Within PBEsol+DMFT, Cu6SnO8 (Fm-3m) is found to have a largest lasting moment of a d shell in the paramagnet of 0.810 μB and a largest instantaneous moment of a d shell of 0.927 μB.

Within PBEsol+DMFT, RhNiTe (F4̄3m) is found to have a largest lasting moment of a d shell in the paramagnet of 0.267 μB, a largest instantaneous moment of a d shell of 1.139 μB and a mass enhancement of the quasiparticles of 1.675.